Ba-Pd-Al compound BaPd2Al3 (P6/mmm), on the lattice of BaCu2Al3 by DFT-PBEsol -> DOS near EF (about ±0.2 eV) 0.677 states/eV per atom, unscreened plasma energy averaged over polarisation directions 5.465 eV, in-plane Drude plasma frequency 4.937 eV, c-axis Drude plasma frequency 6.392 eV, directionally averaged resistivity–mean free path product 10.38 10⁻¹⁶ Ω m², basal-plane ρλ 11.58 10⁻¹⁶ Ω m²
Co2Pt2GeSi (P4mm) by DFT (r2SCAN) -> 450 nm reflectance 49 %, 550 nm reflectance 53 %, 633 nm reflectance 49 %, 650 nm reflectance 49 %
HgBeTe2 (I-42d) by r2SCAN+rVV10 -> elastic tensor component C11 75.9 GPa, elastic tensor component C12 41.6 GPa, elastic tensor component C13 40.5 GPa, elastic tensor component C33 68.4 GPa, elastic tensor component C44 32.1 GPa, elastic tensor component C66 34.8 GPa
rubidium zinc sulfide (Rb2Zn3S4) (Ibam), CB electrons by HSE06 with spin–orbit coupling -> thermoelectric power at room temperature and a carrier density of 1e+18 cm⁻³ -322 μV K⁻¹, thermoelectric power at room temperature and a carrier density of 1e+19 cm⁻³ -144 μV K⁻¹, thermoelectric power at room temperature and a carrier density of 1e+20 cm⁻³ -37 μV K⁻¹
GeSi2As4 (I-42m), at 300 K by DFT (r2SCAN) -> intragranular κ_lat along the a axis (grain size 100 nm) 8.2 W m⁻¹ K⁻¹, κL ∥ b (within one 100 nm grain) 8.2 W m⁻¹ K⁻¹, κL along c in a single 100 nm grain 6.5 W m⁻¹ K⁻¹
Ge5C (P21), +4.5% uniaxial strain along [010] by WC -> DOS near EF (about ±0.4 eV) 0.213 states/eV per atom
lanthanum germanide (LaGe3) (P63/mmc) by DFT (r2SCAN) -> density of states at the Fermi level 0.40 per eV per atom
vanadium chromium boride (VCrB4) (I-4m2) by DFT (r2SCAN) -> magnetic moment 0.0 μB/atom
potassium mercury cadmium bromide (K2HgCdBr6) (R3) by r2SCAN+rVV10 -> in-plane (ab) hole effective mass 1.1 mₑ, c-axis hole effective mass 0.80 mₑ
SrFeSbO5 (Pbam) by r2SCAN+U -> rigidity modulus 60 GPa, Young modulus 155 GPa
chalcopyrite-type CuPN2, -0.8% biaxial strain in the (110) plane by r2SCAN+D3(BJ) -> total (electronic + ionic) dielectric constant 10
copper manganese chromium oxide (CuMnCrO4) (Imma), (001)-oriented surface, top layer Mn2O4, then Cu, from the bulk band edges by DFT (r2SCAN) -> surface ionization energy 5.6 eV